Formula & Space group & Functional & Result \\
\hline
MgYAl4 & Immm & r2SCAN & conventional cell volume 238.4 Å³; number of formula units Z 2 \\
Y2Zn2Cd & P4/mbm & PET-OMAD-S (machine-learned potential) & conventional cell volume 218.1 Å³; number of formula units Z 2 \\
Sc3Ga2N5 & I4/mmm & r2SCAN & conventional cell volume 214.1 Å³; number of formula units Z 2; volume per atom 10.70 Å³ \\
CoHf2O5 & P21/m & r2SCAN+U & conventional cell volume 368.3 Å³; number of atoms in the cell 32 \\
Ta-W compound TaW$_2$ & P$\bar{3}$m1, trigonal & r2SCAN & conventional cell volume (Z = 1) 49.38 Å³; volume per atom 16.46 Å³ \\
In$_2$AlAsSb$_2$ & P3m1, trigonal & PBEsol & conventional cell volume 184.2 Å³; number of formula units Z 1; volume per atom 30.69 Å³ \\
titanium rhodium hydride (Ti$_2$RhH$_2$) & I4/mmm, tetragonal & PBE & conventional cell volume 100.1 Å³; number of atoms in the cell 10; volume per atom 10.01 Å³ \\
Sc2Mn4SiGeC2 & Amm2 & PBEsol & conventional cell volume 250.3 Å³; number of formula units Z 2; volume per atom 12.51 Å³ \\
Ga$_7$P$_6$Sb & R3m, rhombohedral & GFN1-xTB (tight binding) & conventional cell volume (hexagonal axes, Z = 3) 980.7 Å³ \\
Mn$_7$GeN$_2$ & P4/mmm, tetragonal & r2SCAN & conventional cell volume (10 atoms) 126.5 Å³; volume per atom 12.65 Å³ \\
Hf$_4$Ta$_2$Nb$_2$SiGe$_3$ & C2, monoclinic & HSE06 & conventional cell volume 434.7 Å³; number of formula units Z 2 \\
B33 HfPt & Cmcm & PBE & conventional cell volume (Z = 4) 151.4 Å³ \\
copper silver selenide (Cu$_5$AgSe) & P4/mmm, tetragonal & SevenNet-0 (machine-learned potential) & conventional cell volume (Z = 1) 102.5 Å³; volume per atom 14.65 Å³ \\
ordered Mg$_{0.5}$Cd$_{0.5}$Se & Cm, monoclinic & r2SCAN & conventional cell volume (32 atoms) 880.9 Å³ \\
ordered MgS$_{0.5}$Se$_{0.5}$ & P$\bar{4}$m2, tetragonal & PBE & conventional cell volume (4 atoms) 99.61 Å³ \\
molybdenum boride (MoB$_3$) & R$\bar{3}$m, rhombohedral & SCAN+rVV10 & conventional cell volume (hexagonal axes, Z = 6) 218.1 Å³ \\
Zr-Ni compound Zr$_4$Ni & I4/mmm, tetragonal & PBEsol & conventional cell volume (10 atoms) 195.9 Å³ \\
Zr(HPO$_4$)$_2$ & I4$_1$cd, tetragonal & r2SCAN & conventional cell volume 1387 Å³; number of formula units Z 8 \\
Rh2InGe & Pmmn & PBEsol & conventional cell volume (8 atoms) 135.2 Å³ \\
NbPt & P4/mmm & PET-OMAD-S (machine-learned potential) & conventional cell volume 31.62 Å³; number of formula units Z 1; volume per atom 15.81 Å³ \\
Ba$_2$MgCdZn$_2$Se$_6$ & C2/m, monoclinic & PET-MAD-S 1.6 (machine-learned potential) & conventional cell volume (24 atoms) 617.3 Å³ \\
NbSbBr & P$\bar{6}$m2, hexagonal & rev-vdW-DF2 & conventional cell volume (Z = 2) 141.2 Å³; volume per atom 23.53 Å³ \\
copper ruthenium iodide (CuRuI$_6$) & C2/m, monoclinic & r2SCAN+U+rVV10 & conventional cell volume (Z = 2) 515.4 Å³; volume per atom 32.21 Å³ \\
BeCdSeTe & Pmm2, orthorhombic & PBEsol & conventional cell volume (Z = 1) 98.93 Å³; volume per atom 24.73 Å³ \\